r2SCAN+rVV10 predicts that Ni2GeO4 (space group Fd-3m) (-1% biaxial strain in the (001) plane) has an average volume per atom of 10 A^3/atom.
r2SCAN+rVV10 predicts that a fcc Ag(110)/tetragonal SrS2(100) junction, coincidence cell 3 has a closest atomic contact across the interface of 2.49 Å and an interface dipole Δ of 0.367 eV.
r2SCAN predicts that monoclinic MnAu4Al (space group C2/m) has an ωp of 5.23 eV, a root-mean-square Fermi velocity of 8.34 ×10⁵ m/s, a bulk resistivity × electron mean free path of 15.8 ×10⁻¹⁶ Ω m², a lowest plasma frequency ωp of 4.38 eV, a largest principal value of ωp of 5.65 eV and a ρλ product along the best axis of 13.8 ×10⁻¹⁶ Ω m².
r2SCAN+D3(BJ) gives trigonal TlSiS3 (space group P-31m) (+1.5% biaxial strain in the (0001) plane) an average volume per atom of 23 A^3/atom.